When the Ag-Au-In compound Ag2AuIn4 [C2/m] is calculated with r2SCAN meta-GGA, the electronic density of states near the Fermi level (within about 0.2 eV) is 0.387 states/eV per atom.